Computed values

With r²SCAN, we obtain for Zr2MnAg (P4/mmm) a distance to the convex hull of 69 meV atom⁻¹, an atomization energy per atom of 4.43 eV per atom, a total density of states (TDOS) at EF of 0.65 per eV per atom, a bare electronic specific heat coefficient γ of 6.16 mJ/(mol K²) and a theoretical density of 7.40 g/cm³.
With PBEsol+DMFT, we obtain for Ba2TiNbO6 (Fm-3m) (pressure: 6 GPa) an electronic specific heat coefficient of 8.23 mJ/(mol K²).
Calculations on GeTi2C2Sn (I-4m2) (in the GeSi2C2Sn lattice) with PBEsol+DMFT yield an electronic specific heat coefficient of 3.438 mJ/(mol K²).
With r²SCAN, we obtain for V3Rh4Pt (Pmma) a distance to the convex hull of 64 meV atom⁻¹, an atomization energy per atom of 5.61 eV per atom, a total density of states (TDOS) at EF of 0.60 per eV per atom, a bare electronic specific heat coefficient γ of 11.28 mJ/(mol K²), a theoretical density of 11.53 g/cm³ and a formation energy with SOC of -0.428 eV per atom.
As measured, Mg2Sn (Fm-3m) has a linear thermal expansion coefficient of 16 10⁻⁶/K (300 K), a Grüneisen parameter of 1.27 (high-temperature value, thermal expansion), a heat capacity of 72.5 J/(mol K) (300 K) and a standard entropy of 101.5 J/(mol K) (298 K). With PET-OMAD-S (machine-learned potential), we obtain for cubic Mg2Sn a coefficient of linear expansion at 300 K averaged over the three principal axes of 17.09 ppm/°C, a Grüneisen parameter at 300 K of 1.417, a Cp at 300 K of 72.54 J/(mol K) and an entropy S at T = 298.15 K of 108.15 J/(mol K).
With PBEsol+DMFT, we obtain for a (010) slab of Co3PdNi (Cmcm) (11.2 Å thick layer) an electronic specific heat coefficient of 83.00 mJ/(mol K²).
Calculations on Ta2NbW5 (P-4m2) with PBEsol+DMFT yield an electronic specific heat coefficient of 8.688 mJ/(mol K²).
Calculations on Mg2SnGeN4 (Pmn21) with r²SCAN yield an isochoric molar heat capacity at 50 K of 14.4 J/(mol K), an isochoric molar heat capacity at 100 K of 46.4 J/(mol K), an isochoric molar heat capacity at 200 K of 104.0 J/(mol K), an isochoric molar heat capacity at 298 K of 140.8 J/(mol K), an isochoric molar heat capacity at 600 K of 180.8 J/(mol K) and an isochoric molar heat capacity at 1000 K of 192.0 J/(mol K).
Calculations on Ni4AlSi3 (Pm) with r2SCAN, harmonic yield a band-edge frequency ratio f_upper/f_lower of the first phononic bandgap calculated with r2SCAN (1 if no gap exists) of 1, a zero-point vibrational energy (ZPVE) from the r2SCAN meta-GGA of 47.5 meV atom⁻¹, a lattice vibrational entropy (r2SCAN, T = 298 K) of 191.2 J/(mol K) and a r2SCAN harmonic volumetric specific heat at 298 K of 2.972 MJ/(m³·K).
With PET-OMAD-S (machine-learned potential), we obtain for ScZr3O (Pm-3m) a lowest q = 0 optical phonon frequency ν_opt (minus sign if imaginary) of 151.0 cm-1, a coefficient of linear expansion at 300 K averaged over the three principal axes of 7.098 ppm/°C, a Grüneisen parameter at 300 K of 1.225, a Cp at 300 K of 112.95 J/(mol K) and an entropy S at T = 298.15 K of 146.85 J/(mol K).
With r²SCAN, we obtain for Zr3Ir2PtZn3 (P-62m) a distance to the convex hull of 48 meV atom⁻¹, an atomization energy per atom of 5.40 eV per atom, a total density of states (TDOS) at EF of 0.68 per eV per atom, a bare electronic specific heat coefficient γ of 14.49 mJ/(mol K²), a theoretical density of 11.32 g/cm³ and a formation energy with SOC of -0.792 eV per atom.
With r2SCAN+rVV10, we obtain for La4SnSb2Te (I-4m2) a distance to the convex hull of 15 meV atom⁻¹, an atomization energy per atom of 5.04 eV per atom, a total density of states (TDOS) at EF of 0.16 per eV per atom, a bare electronic specific heat coefficient γ of 3.12 mJ/(mol K²), a theoretical density of 6.25 g/cm³ and a formation energy with SOC of -1.480 eV per atom.
With r²SCAN, we obtain for LaZnGa (P63/mmc) a distance to the convex hull of 24 meV atom⁻¹, an atomization energy per atom of 3.35 eV per atom, a total density of states (TDOS) at EF of 0.39 per eV per atom, a bare electronic specific heat coefficient γ of 2.73 mJ/(mol K²) and a theoretical density of 6.47 g/cm³.
With r²SCAN, we obtain for La2Hf2O5Se2 (I4/mmm) an isochoric molar heat capacity at 50 K of 56 J/(mol K), an isochoric molar heat capacity at 100 K of 132 J/(mol K), an isochoric molar heat capacity at 200 K of 205 J/(mol K), an isochoric molar heat capacity at 298 K of 234 J/(mol K), an isochoric molar heat capacity at 600 K of 262 J/(mol K) and an isochoric molar heat capacity at 1000 K of 270 J/(mol K).
Calculations on La3Ir2PtZn3 (P-62m) with r²SCAN yield a distance to the convex hull of 10 meV atom⁻¹, an atomization energy per atom of 4.78 eV per atom, a total density of states (TDOS) at EF of 0.52 per eV per atom, a bare electronic specific heat coefficient γ of 11.16 mJ/(mol K²), a theoretical density of 10.44 g/cm³ and a formation energy with SOC of -0.743 eV per atom.
Calculations on VW14Mo (Cmmm) with r²SCAN yield a distance to the convex hull of 0.0 meV atom⁻¹, an atomization energy per atom of 7.64 eV per atom, a total density of states (TDOS) at EF of 0.35 per eV per atom, a bare electronic specific heat coefficient γ of 13.3 mJ/(mol K²), a theoretical density of 17.96 g/cm³ and a formation energy with SOC of -0.028 eV per atom.
Calculations on WCo7 (Fm-3m) (in the WCu7 lattice) with PBEsol+DMFT yield an electronic specific heat coefficient of 117.60 mJ/(mol K²).
With PBEsol+DMFT, we obtain for Hf3V3GeSi2 (P-62m) an electronic specific heat coefficient of 69.300 mJ/(mol K²).
With r²SCAN, we obtain for Li3Mn2ScSe6 (C2/m) a distance to the convex hull of 25 meV atom⁻¹, an atomization energy per atom of 3.80 eV per atom, a total density of states (TDOS) at EF of 0.29 per eV per atom, a bare electronic specific heat coefficient γ of 8.3 mJ/(mol K²) and a theoretical density of 4.60 g/cm³.
With PBEsol+DMFT, we obtain for HfTiO (P2/m) an electronic specific heat coefficient of 2.523 mJ/(mol K²).
Calculations on a (010) slab of MgTiAu4 (Cmmm) (8.6 Å thick layer) with PBEsol+DMFT yield an electronic specific heat coefficient of 14.448 mJ/(mol K²).
Calculations on beta-HfMo2O8 with r²SCAN yield a vibrational contribution to the entropy at 50 K of 16 J/(mol K), a vibrational contribution to the entropy at 100 K of 57 J/(mol K), a vibrational contribution to the entropy at 200 K of 141 J/(mol K), a vibrational contribution to the entropy at 298 K of 212 J/(mol K), a vibrational contribution to the entropy at 600 K of 370 J/(mol K) and a vibrational contribution to the entropy at 1000 K of 502 J/(mol K).
Calculations on Ta2TiWCo8 (P-4m2) (pressure: 4 GPa) with PBEsol+DMFT yield an electronic specific heat coefficient of 76.87 mJ/(mol K²).
Calculations on Ca3Sn2O7 (Cmc21) with r²SCAN yield a vibrational contribution to the entropy at 50 K of 11 J/(mol K), a vibrational contribution to the entropy at 100 K of 52 J/(mol K), a vibrational contribution to the entropy at 200 K of 152 J/(mol K), a vibrational contribution to the entropy at 298 K of 239 J/(mol K), a vibrational contribution to the entropy at 600 K of 422 J/(mol K) and a vibrational contribution to the entropy at 1000 K of 569 J/(mol K).